At the r2SCAN meta-GGA level, Rb<sub>2</sub>PdPu<sub>3</sub>O<sub>12</sub> in No. 12 shows a total magnetic moment per formula unit of 4.00 μB.
At the r2SCAN meta-GGA level, Li<sub>6</sub>Ba<sub>8</sub>Mg<sub>2</sub>NF<sub>23</sub> in No. 59 shows a total magnetic moment per formula unit of 0.00 μB.